Computed values

Task: estimate the r²SCAN result for Li3Ti4O8 (R-3m, No. 166).
Answer: chroma C* 43, lightness L* 46, red–green coordinate a* 38, CIE b* 21 and solar absorptance of a flat surface 70 %